Calculated properties

At the r2SCAN meta-GGA level, the neutral oxygen vacancy in Ca3Ga2Si3O12 (Ia-3d) (O-rich conditions) shows a formation energy before geometry optimization of 6.42 eV and a change in total magnetic moment of 0.0 Bohr magnetons.